Simulation summary

[MACE-MPA-0 (machine-learned potential)] Pd2CuIn in P4/mmm: conventional cell volume = 63.09 Å³, number of formula units Z = 1, volume per atom = 15.77 Å³
[r2SCAN+rVV10] InGeTe3 in No. 11: unit cell volume (10 atoms) = 308.8 Å³
[r2SCAN+rVV10] AlTi4Ge2AsO16 in No. 65: volume of the conventional unit cell (Z = 2) = 467.5 Å³
[r2SCAN meta-GGA] MgHf3N4 in No. 139 (remark: doubtful): volume of the unit cell = 178.8 Å³, number of formula units Z = 2, volume per atom = 11.18 Å³
[SevenNet-0 (machine-learned potential)] FeMo7 in Im-3m: conventional cell volume (Z = 2) = 247.4 Å³, volume per atom = 15.46 Å³
[PET-MAD-S 1.6+D3(BJ) (machine-learned potential)] rocksalt CaO: conventional cell volume (Z = 4) = 109.0 Å³
[N12] SnSi2 in No. 156: unit cell volume (Z = 2) = 143.6 Å³
[r2SCAN meta-GGA] TiRhBi in No. 216: unit-cell volume = 241.9 Å³, number of formula units Z = 4
[DFT (PBEsol)] InGaAlAs3 in No. 156: cell volume = 147.3 Å³, number of formula units Z = 1, volume per atom = 24.55 Å³
[r2SCAN meta-GGA] alpha-BaAlF5: cell volume = 375.5 Å³, number of formula units Z = 4, volume per atom = 13.41 Å³
[DFT (PBEsol)] Mg2YAg in No. 216: cell volume = 345.6 Å³, number of atoms in the cell = 16
[DFT (PBEsol)] Ti2Mo3 in No. 12: unit cell volume = 154.2 Å³, number of formula units Z = 2
[DFT (PBEsol)] Sn2PbSi in No. 11: cell volume (Z = 2) = 257.3 Å³
[SCAN] Mn2GaN in No. 194: unit-cell volume (8 atoms) = 93.52 Å³
[PET-OMat-S (machine-learned potential)] Mn2FePd9 in No. 164: conventional cell volume (Z = 1) = 179.2 Å³, volume per atom = 14.93 Å³
[DFT (PBEsol)] Sr7CaN4 in No. 160: cell volume V (hexagonal axes) = 1004 Å³, number of atoms in the cell = 36
[DFT (PBEsol)] AgInAl2Te4 in No. 82: cell volume = 470.4 Å³, number of atoms in the cell = 16
[r2SCAN meta-GGA] KIF4 in No. 140: volume of the unit cell (24 atoms) = 456.7 Å³, volume per atom = 19.03 Å³
[r2SCAN meta-GGA] Ba2Ca2GeSbF in No. 107: volume of the unit cell (Z = 2) = 419.4 Å³
[r2SCAN meta-GGA] MgSc2ZrO6 in Ibca: unit cell volume = 951.2 Å³, number of atoms in the cell = 80
[DFT (PBEsol)] Si2GeSn in Pmm2: unit cell volume (4 atoms) = 97.32 Å³
[rev-vdW-DF2] ZrAl2 in No. 180: conventional cell volume = 173.0 Å³, number of atoms in the cell = 9, volume per atom = 19.22 Å³
[HSE06 hybrid DFT] BiScO4 in No. 83: conventional cell volume = 384.7 Å³, number of formula units Z = 4
[HSE06 hybrid DFT] Cu2Ga2Se3S in No. 6: conventional cell volume (8 atoms) = 170.4 Å³